DFT results

Heusler Co2FeSn (Fm-3m) was studied in r2SCAN meta-GGA, where its magnetic moment at the Co site equals 1.55 μB and its magnetic moment at the Fe site equals 3.19 μB.
Mg5Pd6Sb (Cmmm) was studied in r2SCAN meta-GGA, where its density of states at the Fermi energy including spin-orbit interaction equals 0.37 per eV per atom.